Task: estimate the PBEsol result for orthorhombic As2 Te2 Ti1 Zr1 (space group Imm2, #44).
Answer: conventional cell volume (12 atoms) 250.3 Å³ and volume per atom 20.86 Å³

Q: What does MACE-MPA-0 (machine-learned potential) give for Ba2IrZnO6 (space group Fm-3m) (remark: not the ground state)?
A: The cell volume V (40 atoms) is 556.7 Å³.

Q: What does r2SCAN+rVV10 give for orthorhombic Sc1 Zr1 (space group Pmma, #51)?
A: The cell volume is 94.36 Å³ and the number of formula units Z is 2.

Q: What does r2SCAN give for monoclinic La1 Mo1 N3 (space group C2/c, #15)?
A: The cell volume (Z = 8) is 653.6 Å³.